Simulation summary

| Formula | Symmetry | System | Method | Result |
|---|---|---|---|---|
| Mg2Zn | P-62m | - | r²SCAN | volume 19.1 Å³ per atom |
| AlP3O6F6 | R-3 | treated as non-magnetic | r2SCAN+rVV10 | density 2.56 g/cm³; cohesive energy 5.13 eV/atom |
| cubic diamond (C) | - | Pd substitutional | r2SCAN with HSE06 band edges | transition level above valence band (+2/+1) 1.19 eV; transition level below conduction band (+2/+1) 4.11 eV; transition level above valence band (+1/0) 2.47 eV; transition level below conduction band (+1/0) 2.83 eV; transition level above valence band (0/-1) 3.76 eV; transition level below conduction band (0/-1) 1.54 eV |
| Ba3In8Al3 | C2/m | - | r²SCAN | absorption of a small sphere in water (400 to 700 nm) 13 μm²/μm³; absorption of a small sphere in water (700 to 1350 nm) 4.4 μm²/μm³ |